DFT results

We ran r2SCAN on Co₆Ge₂Si [Amm2] and found that its d ln M/d ln V is 1.07 and its K is 191 GPa.
We ran r2SCAN on NiPt₃ [P4/mmm] and found that its d ln M/d ln V is 0.61 and its K is 252 GPa.
When Sr₃CoMn₂O₉ [C2/m] is calculated with r²SCAN+U, the d ln M/d ln V is 0.11 and the K is 172 GPa.
We ran r2SCAN on Hf₂CoIr [P4/mmm] and found that its d ln M/d ln V is 1.16 and its K is 183 GPa.
We ran r²SCAN+rVV10 on Ca₂Sc₃Sb₄ [P2₁/c] and found that its d ln M/d ln V is 1.09 and its K is 60.6 GPa.
When BaMoCoP₂ [I4̄m2] is calculated with r2SCAN, the d ln M/d ln V is 0.96 and the K is 84.1 GPa.
When InV₂O₆ [P1̄] is calculated with r²SCAN+U, the d ln M/d ln V is 0.44 and the K is 137 GPa.
We ran r2SCAN on Sr₂CuRhO₅ [Cmc2₁] and found that its d ln M/d ln V is 1.32 and its K is 95.4 GPa.
When Fe3Al3Si2 [P-1] is calculated with r2SCAN, the d ln M/d ln V is 3.55 and the K is 148 GPa.
When FeCo₂Ga₄ [I4/mmm] is calculated with r2SCAN, the d ln M/d ln V is 2.29 and the K is 132 GPa.
When V₂CoPt₃ [Cmmm] is calculated with r2SCAN, the d ln M/d ln V is 1.65 and the K is 215 GPa.
We ran r2SCAN on Y₅ScMg₆ [Cmmm] and found that its d ln M/d ln V is 5.89 and its K is 44.1 GPa.